Calculated properties

P replacing C in trigonal Sc2CF2 [P-3m1] (defect formation energy minimized over growth conditions) was studied in r²SCAN+rVV10 with HSE06 band edges (remark: further charges may be stable), where its formation energy with Fermi level at valence band top (charge 0) equals 2.02 eV.
A vacancy on the Sn sublattice in monoclinic Ba3Sn2P4 [P21/c] (Wyckoff position 4e (0.35, 0.62, 0.41), at the chemical potential limit most favorable to the defect) was studied in r²SCAN+rVV10 with HSE06 band edges (remark: further charges may be stable), where its formation energy with Fermi level at valence band top (charge +4) equals 0.99 eV, its formation energy with Fermi level at valence band top (charge +3) equals 0.53 eV, its formation energy with Fermi level at valence band top (charge +2) equals 0.21 eV, its formation energy with Fermi level at valence band top (charge +1) equals 1.42 eV, its formation energy with Fermi level at valence band top (charge 0) equals 2.21 eV and its formation energy with Fermi level at valence band top (charge -2) equals 4.25 eV.
Within r²SCAN with HSE06 band edges, an interstitial H atom in tetragonal Cu4SiP8 [I41/a] (defect formation energy minimized over growth conditions) is found to have a formation energy with Fermi level at valence band top (charge +1) of 0.72 eV and a formation energy with Fermi level at valence band top (charge -1) of 3.26 eV.
Within r²SCAN with HSE06 band edges, interstitial H in marcasite-type RuTe2 [Pnnm] (in the growth that favours it most) is found to have a formation energy with Fermi level at valence band top (charge +1) of 1.16 eV and a formation energy with Fermi level at valence band top (charge -1) of 2.91 eV.